AsB₂P in #33 by r²SCAN → net moment per formula unit 0.00 μB